First-principles data

ClErH (space group No. 166) | r²SCAN+rVV10 | rms displacement along one axis at 298 K (Er): 0.086 Å | rms displacement along one axis at 298 K (H): 0.142 Å | rms displacement along one axis at 298 K (Cl): 0.102 Å
βII-FeLi2O4Si | r²SCAN+U | field gradient Vzz (Si): 0.28 ×10²¹ V/m² | field gradient's asymmetry (Si): 0.70
CaO2Ra (space group No. 62) | r2SCAN | net moment: 0.00 μB/atom
Al2MoNi (space group No. 225) | MACE-MPA-0 (machine-learned potential) (remark: without LO-TO splitting) | top optical phonon: 327 cm-1
ZnSnMo2O6 (space group R3) | r²SCAN+U | net moment: 0.00 μB/atom
Pbcn MgTe2O5(110) on Imma Zn2SnO4(001) [spinel (100)] | r²SCAN+rVV10 | work of separation: 1.15 J/m² | shortest distance across: 1.95 Å
Al2N4Sr3 (space group No. 52) | r2SCAN | net moment: 0.00 μB/atom
Y4RuZn3 (space group P4/mmm) | r2SCAN | volume: 21.8 Å³/atom
CuGaS2 (space group No. 31) | r2SCAN | energy of formation: -0.63 eV/atom
MnNa2O6Os (space group No. 87) | r²SCAN+U | colour CIELAB (L*): 64 | colour CIELAB (a*): -2 | colour CIELAB (b*): -5 | colour CIELAB (C*): 6
PtRhSi2Sr (space group No. 119) | r2SCAN | nearest neighbours (Pt–Si): 2.44 Å | nearest neighbours (Rh–Si): 2.44 Å | nearest neighbours (Sr–Si): 3.22 Å
Cd2Se5Zn3 (space group No. 119), +2.4% equibiaxial strain in (001) | r2SCAN | mean electron mass: 0.11 m_e
CuMgMo2O8 (space group No. 3) | PBEsol | net moment: 0.08 μB/atom
TaMoFe (space group P4/nmm) | r2SCAN | states at the Fermi level: 0.53 per eV per atom
Cl6KMoSr (space group No. 163) | r²SCAN+U+rVV10 | volume: 29.9 Å³/atom
GaSbTe3 (space group P21/m) | r²SCAN+rVV10 | hole density of states mass: 1.6 m_e | effective density of valence states at 300 K: 5e+19 per cm³ | distance to the next valence band: 0.11 eV
C3Ca4N2Ni3 (space group No. 12) | r2SCAN | states at the Fermi level: 0.40 per eV per atom
NZr (space group No. 189) | PET-OMAD-S (machine-learned potential) | lowest optical phonon at the zone centre (negative if imaginary): 165.8 cm⁻¹
CHfN4Sc3Zr (space group No. 160), isolated Cu solute atom | r2SCAN | heat of solution of Cu: 3.02 eV | heat of solution of Cu at saturation: 3.02 eV | change of volume by one atom of Cu: 0.9 Å³ | excess of the heat at saturation over that from the element: 0.00 eV
Sc3AsSe2 (space group Immm) | r2SCAN | theoretical band gap: 0.00 eV
3C-SiC(100) covered by V3Ge | r2SCAN | interface energy: 2.11 J/m²
CaYGa4 (space group P6/mmm) | r2SCAN | bulk modulus: 65 GPa
spinel MgS4Y2 (space group No. 227), S vacancy (V_S) | r²SCAN with HSE06 band edges (remark: further charges may be stable) | transition level above valence band (+2/+1): 2.20 eV | transition level below conduction band (+2/+1): 0.58 eV | transition level above valence band (+1/0): 2.72 eV | transition level below conduction band (+1/0): 0.06 eV
Ir6NbW (space group No. 187), 1:1 superlattice | r2SCAN | volume: 14.7 Å³/atom